Computed values

| crystal | symmetry | theory | remark | result |
|---|---|---|---|---|
| BaVO₂(SeO₃)F | Pbca, #61 | DFT-r2SCAN | - | volume of the conventional unit cell 1117 Å³; number of formula units Z 8 |
| Bi₂InSbTe₆ | R3m, #160 | PBE+D3(BJ) | - | volume of the conventional unit cell (hexagonal axes) 960.2 Å³; number of atoms in the cell 30 |
| potassium cyanamide (K₂CN₂) | C2/m, #12 | PET-MAD-S 1.6 (machine-learned potential) | - | volume of the conventional unit cell 179.2 Å³; number of formula units Z 2; volume per atom 17.92 Å³ |
| TaIrCu₄ | F4̄3m, #216 | DFT-HSE06 | - | volume of the conventional unit cell (24 atoms) 304.2 Å³; volume per atom 12.68 Å³ |
| Y₆BeI₁₂ | R3̄, #148 | DFT-PBEsol | - | volume of the conventional unit cell (hexagonal axes) 2095 Å³; number of formula units Z 3; volume per atom 36.75 Å³ |
| Ba₂SrCaO₄ | P4/mmm, #123 | SevenNet-0 (machine-learned potential) | - | volume of the conventional unit cell (8 atoms) 154.7 Å³ |
| CaCo₂Si₂ | I4/mmm, #139 | DFT-r2SCAN | - | volume of the conventional unit cell 147.2 Å³; number of atoms in the cell 10; volume per atom 14.72 Å³ |
| YZnSbTe | R3m, #160 | r2SCAN+rVV10 | - | volume of the conventional unit cell (hexagonal axes) 356.2 Å³; number of atoms in the cell 12; volume per atom 29.68 Å³ |
| Ba₂TlVO₆ | Fm3̄m, #225 | DFT-HSE06 | - | volume of the conventional unit cell (Z = 4) 552.0 Å³; volume per atom 13.80 Å³ |
| Ba₂Ir₂ZnSn₃ | Cm, #8 | DFT-r2SCAN | - | volume of the conventional unit cell (16 atoms) 415.7 Å³; volume per atom 25.98 Å³ |
| SiGe | Pmm2, #25 | DFT-PBEsol | - | volume of the conventional unit cell 170.0 Å³; number of formula units Z 4 |
| Y₂Co₃Rh | R3̄m, #166 | DFT-r2SCAN | not the ground state; doubtful | volume of the conventional unit cell (hexagonal axes) 292.1 Å³; number of formula units Z 3 |
| ZrHfSe2Te2 | P2/m | r2SCAN+rVV10 | - | volume of the conventional unit cell (6 atoms) 170.5 Å³ |
| RbPN₂ | I4/mcm, #140 | DFT-r2SCAN | - | volume of the conventional unit cell (16 atoms) 333.2 Å³ |
| CrAu₇ | P4/mmm, #123 | PET-OMat-S (machine-learned potential) | - | volume of the conventional unit cell 141.0 Å³; number of formula units Z 1; volume per atom 17.62 Å³ |
| YMoBO₆ | P2₁, #4 | r2SCAN+rVV10 | - | volume of the conventional unit cell (18 atoms) 204.5 Å³ |